crystal  symmetry  functional  result
AuCu3O2  R-3m  MACE-MPA-0 (machine-learned potential)  unit cell volume (hexagonal axes) 256.8 Å³; number of atoms in the cell 18
niobium tungsten silicide (NbW3Si4)  Pmm2  PET-OMAD-S (machine-learned potential)  unit cell volume 119.2 Å³; number of formula units Z 1
calcium titanium fluoride (CaTiF5)  C2/c  PBEsol  unit cell volume 413.5 Å³; number of atoms in the cell 28
Tb2Ni3Be3  Amm2  PBEsol  unit cell volume 225.0 Å³; number of formula units Z 2; volume per atom 14.06 Å³